DFT results

BCaPt2Rh [P4/mmm] | r²SCAN | Rh–B nearest-neighbor distance: 2.10 Å | Pt–B nearest-neighbor distance: 2.12 Å | Ca–Pt nearest-neighbor distance: 2.99 Å
beta-Ga2O3, fluorine-oxygen pair (F(O)–O(i)) | HSE06 (remark: F_O–O_i(-1) has rearranged away from the named sites; shallow levels aren't counted) | lowest stable q: -1 e
F6ScV [Fm-3m] | r²SCAN+U | ρ: 2.83 g cm⁻³
rocksaline MgMoN2 | r²SCAN | bulk modulus: 264 GPa
Mg2Ti3In [Amm2] | vdW-DF | computed Eg: 0.00 eV
In3Sm2TbTe6 [C2/m] | r²SCAN+rVV10 | density of states at the Fermi level with spin-orbit coupling: 0.02 per eV per atom
Bi2CrTe6Tl3 [C2/m] | r²SCAN+rVV10 | magnitude of the Cr quadrupole coupling constant: 2.27 MHz | max. NQR freq. (Cr): 1.14 MHz
Y2Ir2Al [Immm] | r²SCAN | second-order elastic constant C11: 210 GPa | second-order elastic constant C12: 102 GPa | second-order elastic constant C13: 107 GPa | second-order elastic constant C22: 248 GPa | second-order elastic constant C23: 64.9 GPa | second-order elastic constant C33: 188 GPa
NH4NaSO4·2H2O [P212121] | r²SCAN+rVV10 | magnitude of the N quadrupole coupling constant: 0.065 MHz | max. NQR freq. (N): 0.062 MHz | S-site Vzz: -1.14 ×10²¹ V/m² | quadrupole asymmetry parameter for sulfur: 0.65 | magnitude of the S quadrupole coupling constant: 1.91 MHz | max. NQR freq. (S): 1.02 MHz
GaO4Sb [Cmmm], at T = 300 K | r²SCAN | phonon frequency below which 50% of the heat is carried: 111 cm^-1 | phonon frequency below which 90% of the heat is carried: 267 cm^-1
F6K4Pb [R-3c] | r²SCAN | energy separation ΔE to the next valence band: 0.00 eV
RbAcSe2 [R-3m] | r²SCAN + spin-orbit coupling | spin-orbit split-off energy: 0.43 eV | spin-orbit-induced spin splitting in the valence band: 0.00 meV | valence-band linear Rashba/Dresselhaus spin-splitting coefficient: 0.00 eV Å | spin-splitting energy ΔE (CB): 0.00 meV | conduction band spin splitting parameter αc: 0.00 eV Å